[r²SCAN] Ba2Ru4Ge3As [Amm2]: interband ε_2 at 3 eV = 11, interband ε_2 at 5 eV = 5.9